DFT results

* orthorhombic CaSr5GeO8 (space group Immm, #71): GGA-PBEsol unit cell volume 480.6 Å³, number of atoms in the cell 30, volume per atom 16.02 Å³
* orthorhombic GaEu2KP2 (space group Ibam, #72): PBE+U unit cell volume 652.3 Å³, number of formula units Z 4